Within r2SCAN + spin-orbit coupling, electron carriers in MgGaAlTe$_3$Se (space group P1, #1) is found to have a thermopower S with 1e+18 carriers/cm³ at 900 K of -571 μV K⁻¹, a thermopower S with 1e+19 carriers/cm³ at 900 K of -375 μV K⁻¹, a thermopower S with 1e+20 carriers/cm³ at 900 K of -202 μV K⁻¹ and a thermopower S with 1e+21 carriers/cm³ at 900 K of -90 μV K⁻¹.
Within r2SCAN + spin-orbit coupling, p-type transport in Ag$_3$(PF$_6$)F$_2$ (space group C222, #21) (remark: The holes are so heavy that they may hop rather than move in bands, which the calculation assumes) is found to have a thermopower S with 1e+18 carriers/cm³ at 900 K of 829 μV K⁻¹, a thermopower S with 1e+19 carriers/cm³ at 900 K of 631 μV K⁻¹, a thermopower S with 1e+20 carriers/cm³ at 900 K of 433 μV K⁻¹ and a thermopower S with 1e+21 carriers/cm³ at 900 K of 231 μV K⁻¹.
Electron carriers in sinhalite (MgAlBO$_4$) was studied in r2SCAN + spin-orbit coupling, where its thermopower S with 1e+18 carriers/cm³ at 900 K equals -540 μV K⁻¹, its thermopower S with 1e+19 carriers/cm³ at 900 K equals -343 μV K⁻¹ and its thermopower S with 1e+20 carriers/cm³ at 900 K equals -161 μV K⁻¹.
Within HSE06 + spin-orbit coupling, holes in SrAg2V4O12 (space group P4/nbm) (remark: The holes are so heavy that they may hop rather than move in bands, which the calculation assumes) is found to have a thermopower S with 1e+18 carriers/cm³ at 900 K of 803 μV K⁻¹, a thermopower S with 1e+19 carriers/cm³ at 900 K of 605 μV K⁻¹, a thermopower S with 1e+20 carriers/cm³ at 900 K of 406 μV K⁻¹ and a thermopower S with 1e+21 carriers/cm³ at 900 K of 205 μV K⁻¹.
Electrons in Ba3ZnNb2O9 (space group P-3m1) was studied in r2SCAN + spin-orbit coupling, where its thermopower S with 1e+18 carriers/cm³ at 900 K equals -784 μV K⁻¹, its thermopower S with 1e+19 carriers/cm³ at 900 K equals -585 μV K⁻¹, its thermopower S with 1e+20 carriers/cm³ at 900 K equals -390 μV K⁻¹ and its thermopower S with 1e+21 carriers/cm³ at 900 K equals -205 μV K⁻¹.
P-type transport in Li$_2$In$_2$GeS$_6$ (space group Cc, #9) was studied in HSE06 + spin-orbit coupling, where its thermopower S with 1e+18 carriers/cm³ at 900 K equals 752 μV K⁻¹, its thermopower S with 1e+19 carriers/cm³ at 900 K equals 554 μV K⁻¹, its thermopower S with 1e+20 carriers/cm³ at 900 K equals 358 μV K⁻¹ and its thermopower S with 1e+21 carriers/cm³ at 900 K equals 177 μV K⁻¹.
Within HSE06 + spin-orbit coupling, holes in B2 IrAl (space group Pm-3m) is found to have a thermopower S with 1e+18 carriers/cm³ at 900 K of -8 μV K⁻¹, a thermopower S with 1e+19 carriers/cm³ at 900 K of -8 μV K⁻¹, a thermopower S with 1e+20 carriers/cm³ at 900 K of -8 μV K⁻¹ and a thermopower S with 1e+21 carriers/cm³ at 900 K of -4 μV K⁻¹.
Within r2SCAN + spin-orbit coupling, p-type transport in CaZnSn (space group P6$_3$mc, #186) (remark: The undoped crystal's own electrons and holes change the coefficient by 10 μV/K or more up to 10²⁰ per cm³ at 300 K, up to 10²⁰ at 600 K and up to 10²⁰ at 900 K, and the second set's often at heavier doping and lower temperature too. Those values, of which some even have their sign reversed, hang on the overlap, and on giving electrons and holes the same relaxation time. r2SCAN can close a real gap) is found to have a thermopower S with 1e+18 carriers/cm³ at 900 K of -37 μV K⁻¹, a thermopower S with 1e+19 carriers/cm³ at 900 K of -37 μV K⁻¹, a thermopower S with 1e+20 carriers/cm³ at 900 K of -29 μV K⁻¹ and a thermopower S with 1e+21 carriers/cm³ at 900 K of 40 μV K⁻¹.